First-principles data

BaAg2SnTe4 in I222, No. 23 / r²SCAN+rVV10 / average Bader charge of Ag 0.14 e / average Bader charge of Ba 1.45 e / average Bader charge of Sn 0.81 e / average Bader charge of Te -0.63 e